Task: estimate the r2SCAN result for Ti2TaVC4 in P2/m.
Answer: elastic constant (C11) 567 GPa, elastic constant (C12) 136 GPa, elastic constant (C13) 145 GPa, elastic constant (C22) 582 GPa, elastic constant (C23) 149 GPa and elastic constant (C33) 554 GPa

Task: estimate the PBEsol result for CsRbLi2S2 in P4mm.
Answer: volume 24 Å³/atom

Task: estimate the r2SCAN result for Mg2Zn5S7 in R3m (with the lattice vectors of Mg2Cd5S7).
Answer: lowest optical phonon at the zone centre (negative if imaginary) 33.93 cm⁻¹

Q: What does r2SCAN give for Zr2PtZn in P4/mmm?
A: The field gradient Vzz (Zr) is -0.52 ×10²¹ V/m², the field gradient's asymmetry (Zr) is 0.00, the quadrupole coupling size (Zr) is 2.20 MHz, the highest NQR line (Zr) is 0.661 MHz, the field gradient Vzz (Zn) is 2.00 ×10²¹ V/m² and the field gradient's asymmetry (Zn) is 0.00.

Q: What does PBEsol give for Mg4LaAl3 in P4/mmm (remark: without LO-TO splitting)?
A: The highest zone-center phonon is 399 cm-1.

Task: estimate the r2SCAN result for TbScSe2 in C2/m.
Answer: density 6.78 g/cm³ and states at Fermi level 0.557 per eV per atom

Q: What does r2SCAN give for ordered W0.5Mo0.5Al in Pm (with the lattice vectors of WMoNi2)?
A: The electron-phonon coupling constant λ is 0.381 and the electrons' mean free path at 300 K is 9.072 nm.

Task: estimate the r2SCAN result for Li3Au4Al in I4/mmm.
Answer: formation energy -0.5 eV/atom